compound	symmetry	case	experiment	theory	remark	result
BiTlS<sub>2</sub>	R-3m, #166	-	-	r2SCAN meta-GGA	-	density ρ 7.26 g/cm3; energy relative to competing phases -19 meV atom⁻¹; cohesive energy (E<sub>coh</sub>) 3.06 eV atom⁻¹
amorphous Sn45Ga37In18 oxide	-	-	-	r2SCAN+rVV10	a learned potential made the glass	density ρ 6.196 g/cm3; modulus of elasticity in tension 117.658 GPa; average number of nearest neighbors per cation 5.362; mean bond distance 2.027 Å; formation energy -1.839 eV atom⁻¹
Ru<sub>4</sub>Cu<sub>3</sub>SrO<sub>12</sub>	Im-3, #204	-	-	r2SCAN meta-GGA	-	density ρ 7.04 g/cm3; energy relative to competing phases -1 meV atom⁻¹; cohesive energy (E<sub>coh</sub>) 4.92 eV atom⁻¹; density of states at the Fermi level 0.31 per eV per atom
Cu<sub>2</sub>Sr<sub>3</sub>Se<sub>4</sub>	P-1, #2	without spin polarization	-	r2SCAN meta-GGA	-	density ρ 4.85 g/cm3; cohesive energy (E<sub>coh</sub>) 4.13 eV atom⁻¹; density of states at the Fermi level 0.276 per eV per atom
ZrCuSiAs-type LaZnAsO	P4/nmm	-	-	r2SCAN+rVV10	-	density ρ 6.54 g/cm3; energy relative to competing phases -135 meV atom⁻¹; cohesive energy (E<sub>coh</sub>) 5.06 eV atom⁻¹
SnSb<sub>2</sub>Se<sub>3</sub>S	Pnma, #62	-	-	r2SCAN+rVV10	-	density ρ 5.42 g/cm3; energy relative to competing phases 20 meV atom⁻¹; cohesive energy (E<sub>coh</sub>) 3.23 eV atom⁻¹
a-TiAlHfOx (Ti:Al:Hf = 39:37:24)	-	-	-	r2SCAN+rVV10	a learned potential made the glass	density ρ 5.162 g/cm3; modulus of elasticity in tension 141.080 GPa; average number of nearest neighbors per cation 5.435; mean bond distance 1.951 Å; formation energy -3.363 eV atom⁻¹
amorphous Si65Al21Zr14 oxynitride with 51% N	-	-	-	r2SCAN+rVV10	a learned potential made the glass	density ρ 3.36 g/cm3
Sc<sub>4</sub>CS<sub>4</sub>	P-1, #2	-	-	r2SCAN meta-GGA	-	density ρ 3.30 g/cm3; energy relative to competing phases 5 meV atom⁻¹; cohesive energy (E<sub>coh</sub>) 5.88 eV atom⁻¹; density of states at the Fermi level 0.29 per eV per atom
glassy (SiO<sub>2</sub>)<sub>0.667</sub>(K<sub>2</sub>O)<sub>0.2</sub>(P<sub>2</sub>O<sub>5</sub>)<sub>0.08</sub>(Na<sub>2</sub>O)<sub>0.053</sub>	-	-	-	r2SCAN+rVV10	a learned potential made the glass	density ρ 2.34 g/cm3
LiNb2Te4	P3m1	-	-	optB86b-vdW	-	density ρ 6.47 g/cm3; energy relative to competing phases 64 meV atom⁻¹; density of states at the Fermi level 0.67 per eV per atom
1T-ZrSe<sub>2</sub>	P-3m1, #164	-	density = 5.47 g/cm³	r2SCAN+D4	-	density ρ 5.29 g/cm3; energy relative to competing phases -134 meV atom⁻¹
CaSr<sub>2</sub>BN<sub>3</sub>	P4/mmm, #123	-	-	r2SCAN meta-GGA	-	density ρ 3.85 g/cm3; energy relative to competing phases 18 meV atom⁻¹; cohesive energy (E<sub>coh</sub>) 4.89 eV atom⁻¹
Ga<sub>3</sub>BaSbO<sub>5</sub>	Pm, #6	-	-	r2SCAN meta-GGA	-	density ρ 5.38 g/cm3; energy relative to competing phases 107 meV atom⁻¹; cohesive energy (E<sub>coh</sub>) 4.71 eV atom⁻¹; density of states at the Fermi level 0.03 per eV per atom
Mn<sub>3</sub>TaHf<sub>2</sub>	P6<sub>3</sub>/mmc, #194	-	-	r2SCAN meta-GGA	-	density ρ 11.67 g/cm3; energy relative to competing phases 12 meV atom⁻¹; cohesive energy (E<sub>coh</sub>) 5.19 eV atom⁻¹; density of states at the Fermi level 0.75 per eV per atom
V<sub>2</sub>TlNa<sub>2</sub>Cs<sub>3</sub>O<sub>8</sub>	Pm, #6	-	-	r2SCAN meta-GGA	-	density ρ 4.81 g/cm3; energy relative to competing phases 3 meV atom⁻¹; cohesive energy (E<sub>coh</sub>) 4.66 eV atom⁻¹